| Compound | Symmetry | Functional | Barrier to sliding [meV/Å²] | Barrier to sliding, at the harder gap if there are two [meV/Å²] |
|---|---|---|---|---|
| Zr5Se8 | Cm, monoclinic | r²SCAN+D4 | 1.31 | 1.31 |
| TaHS2 | R3m, rhombohedral | r²SCAN+rVV10 | 1.50 | 1.50 |
| Bi3SbTe6 | P21/m | r²SCAN+D4 | 21.46 | 21.46 |
| Ga2Se5 | C2/m | r²SCAN+rVV10 | 3.37 | 3.37 |